Simulation summary

* cubic LaAl<sub>7</sub> (Fm-3m): r²SCAN unscreened intraband plasma energy 6.68 eV, lowest plasmon energy ħω_pl 14.56 eV, −ε′/ε″ (633 nm) 0.43, solar energy absorption of an opaque layer 21 %, visible light transmittance of a 10 nm film 10 %, avg. Im ε<sub>inter</sub> for λ from 800 to 2500 nm 67
* cubic yttrium oxide, defect pair of a silicon-on-yttrium substitution and an aluminum-on-yttrium substitution: HSE transition level ε(+1/+2) measured from the VBM 1.00 eV, transition level ε(+1/+2) measured down from the CBM 4.65 eV, transition level ε(-1/+1) measured from the VBM 4.77 eV, transition level ε(-1/+1) measured down from the CBM 0.89 eV
* triclinic Ge<sub>7</sub>Si<sub>25</sub> (P1), antimony-on-germanium substitution, site 1a at 1.0 0.99 0.25: HSE transition level ε(0/+1) measured from the VBM 1.04 eV, transition level ε(0/+1) measured down from the CBM 0.03 eV
* cubic SrNi<sub>4</sub>Bi<sub>12</sub> (Im-3): r2SCAN+rVV10 reflectance at 450 nm 60 %, reflectance at 550 nm 61 %, reflectance at 633 nm 64 %, reflectance at 650 nm 64 %
* Ta2Pt3Se8 (Pbam), Pt vacancy, site 2a at 0 0 0, in the growth that favours it most: r2SCAN with HSE06 band edges (remark: further charges may be stable) defect formation energy at mid-gap 1.15 eV
* rhombohedral BaSbO<sub>3</sub> (R-3), -2.25% biaxial strain in the (11-20) plane: BEEF-vdW E<sub>strained</sub> − E<sub>unstrained</sub> 10.36 meV per atom, average of the two in-plane principal stresses (tension taken as positive) -4.795 GPa
* SrAl2Se4 (Cccm), Mg on Al's site, in the growth that favours it most: r2SCAN+rVV10 with HSE06 band edges defect formation energy at mid-gap -0.01 eV
* tetragonal Co<sub>2</sub>Rh<sub>4</sub>Be<sub>3</sub>Al<sub>2</sub> (I4/mmm), double counting: fixed, bands: pbesol, kelvin: 600: PBEsol+DMFT at 600 K with a fixed double counting, paramagnetic DMFT-calculated electronic gap of the paramagnet 0.0 eV, effective mass enhancement from dynamical mean-field theory 2.03, γ<sub>DMFT</sub> per f.u. 64.4 mJ/(mol K²), largest long-lived local moment of the paramagnet along a single axis from dynamical mean-field theory 0.73 Bohr magnetons, largest DMFT instantaneous on-site magnetic moment (z component) 1.54 Bohr magnetons